## Dy2Se2S (space group #71)
r2SCAN+rVV10 results
volume of the conventional unit cell (10 atoms): 271.7 Å³

## MgGeN2 (space group #156)
PBEsol results
volume of the conventional unit cell (4 atoms): 47.89 Å³

## Ti3Cr3CN5 (space group #156)
PBEsol results
unit cell volume (Z = 1): 106.9 Å³
volume per atom: 8.905 Å³

## MnPd (space group #187)
PBEsol results
remark: not the ground state
unit cell volume (2 atoms): 29.03 Å³

## half-Heusler VRuSb (space group #216)
PET-OMat-S (machine-learned potential) results
volume of the conventional unit cell: 220.6 Å³
number of formula units Z: 4
volume per atom: 18.38 Å³

## SnSi3S4Te4 (space group #1)
LDA results
cell volume V: 335.6 Å³
number of atoms in the cell: 12

## Dy3Ni3Cu (space group #63)
r2SCAN results
volume of the unit cell (28 atoms): 505.7 Å³

## RbHg(OCN)3 (space group #62)
r2SCAN results
unit cell volume: 771.8 Å³
number of atoms in the cell: 44